First-principles data

Ca3Al2Sb4 (Pnnm) was studied in r2SCAN+rVV10, where its bulk modulus K equals 44 GPa.

KH3Cl4 (R-3c) was studied in r²SCAN, where its bulk modulus K equals 12 GPa.

Within MACE-MPA-0 (machine-learned potential), Ta11Mo (Cmmm) is found to have a bulk modulus K of 214 GPa.

AlSiSe3 (P-31m) was studied in r2SCAN+rVV10, where its bulk modulus K equals 37 GPa.

Within r²SCAN, Hf2GeN4 (Fd-3m) is found to have a bulk modulus K of 225 GPa.

Ni3Cu4 (I4/mmm) was studied in r²SCAN, where its bulk modulus K equals 187 GPa.

Within r²SCAN, La4Ga3Al (Pmm2) is found to have a bulk modulus K of 47 GPa.

C10H18AgN3O6 (P-1) was studied in r2SCAN+rVV10, where its bulk modulus K equals 18 GPa.

Within r²SCAN, Sc5Mg4Ni (P4/mmm) is found to have a bulk modulus K of 57 GPa.

LaO2 (P-1) was studied in r²SCAN, where its bulk modulus K equals 104 GPa.

Within r²SCAN, MgPdCuIn (F-43m) is found to have a bulk modulus K of 108 GPa.

Within rVV10, HfZrSnTe6 (P312) is found to have a bulk modulus K of 31 GPa.

Within PET-OMat-S (machine-learned potential), CaHgI2 (R-3m) is found to have a bulk modulus K of 4 GPa.

CaSiP2 (P41212) was studied in r²SCAN, where its bulk modulus K equals 65 GPa.

Y3NiRh2In3 (P-62m) was studied in r²SCAN, where its bulk modulus K equals 102 GPa.

Within r²SCAN, Sc8CS3 (R-3m) is found to have a bulk modulus K of 72 GPa.

LaNiSn2Ge (I4mm) was studied in PBEsol, where its bulk modulus K equals 86 GPa.

Within r2SCAN+rVV10, NaCuZrTe3 (Pnma) is found to have a bulk modulus K of 33 GPa.

Within r2SCAN+rVV10, C14H14N4O4 (P-1) is found to have a bulk modulus K of 20 GPa.

Sr2RhSi (R3m) was studied in r2SCAN+rVV10, where its bulk modulus K equals 32 GPa.

Within r2SCAN+D3, gahnite (zinc aluminate) is found to have a bulk modulus K of 217 GPa. In the lab, it shows a bulk modulus of 207 GPa (spinel, 298 K, isothermal, second-order Birch-Murnaghan fit, high-pressure X-ray diffraction).

Within PET-OMAD-S+D3(BJ) (machine-learned potential), Sb4S5 (P2_1) is found to have a bulk modulus K of 24 GPa.

Within r2SCAN+rVV10, Rb3GeS3 (C2/m) is found to have a bulk modulus K of 23 GPa.

Within r²SCAN, CsCl-type YPd is found to have a bulk modulus K of 97 GPa.